Simulation summary

formula  space group  method  result
SnCu3  P6_3/mmc  DFT-r2SCAN  S11 + S12 at 0 K 6.13 1/TPa; elastic compliance constant s13 at T = 0 K -2.82 1/TPa; elastic compliance constant s33 at T = 0 K 7.40 1/TPa
Rh3LaB2  P6/mmm  DFT-r2SCAN  S11 + S12 at 0 K 3.81 1/TPa; elastic compliance constant s13 at T = 0 K -2.45 1/TPa; elastic compliance constant s33 at T = 0 K 7.08 1/TPa
GaTa2C MAX phase  -  DFT-r2SCAN  S11 + S12 at 0 K 3.32 1/TPa; elastic compliance constant s13 at T = 0 K -1.62 1/TPa; elastic compliance constant s33 at T = 0 K 4.72 1/TPa
Cu3Ca2O5  Cmmm  DFT-r2SCAN  elastic compliance constant s11 at T = 0 K 4.12 1/TPa; elastic compliance constant s22 at T = 0 K 4.18 1/TPa; elastic compliance constant s33 at T = 0 K 6.61 1/TPa; elastic compliance constant s12 at T = 0 K -2.10 1/TPa; elastic compliance constant s13 at T = 0 K -0.20 1/TPa; elastic compliance constant s23 at T = 0 K -0.53 1/TPa